DFT results

Compound  Space group  Theory  V/N [Å3/atom]
monoclinic Mn2GeTaSe6  C2/m  r2SCAN+rVV10  23